Simulation summary

When Cr2Ir [Fd-3m, #227] (+1% biaxial strain in the (001) plane) is calculated with optB86b-vdW, the D(E) averaged from about 0.2 eV below to about 0.2 eV above EF is 0.791 states/eV per atom.
When PtS [F-43m, #216] is calculated with DFT-PBEsol, the D(E) averaged from about 0.2 eV below to about 0.2 eV above EF is 0.880 states/eV per atom, the average electron speed at the Fermi level is 6.090 10⁵ m/s and the energy per atom referenced to the P42/mmc structure is 459.2 meV per atom.